Computed values

formula, space group, theory, remark, net moment per formula unit [μB]
Ta6Ir2Pt5Sn7, P1, DFT (r2SCAN), -, 0.00
Li5Mn3N3, P-62m, DFT (r2SCAN), -, 0.00
ThRh2Be2, I4/mmm, DFT-PBE, -, 0.00
AuTi3N2, P63/mmc, DFT (r2SCAN), -, 0.00
CeCrOSe2, C2/m, DFT (r2SCAN), -, 4.0
Nb2Se3S, P3m1, r2SCAN+D4, the magnetic order is undecided, 1.75
Co9AgSn2, P-3m1, DFT (r2SCAN), another spin order may be lower, 14.73
Y2Ga3Si, Pmm2, DFT (r2SCAN), -, 0.00
InGa35N36, P3m1, r2SCANh, -, 0.00
blue bronze K3Mo10O30, -, rVV10, -, 0.00
Na3Fe4O7, P1, r2SCAN+U, -, 0.00
NbVF6, R-3, r2SCAN+rVV10, -, 4.0
PbMgMnCl6, P-31c, r2SCAN+U+rVV10, -, 0.00
HoCuAs2, P4/nmm, DFT-PBEsol, other calculations of this phase find no net moment, 3.73
BeSi3As2, P-4m2, DFT (r2SCAN), -, 0.00
LiCr8O13, R-3, DFT (r2SCAN), another spin order may be lower, 22.97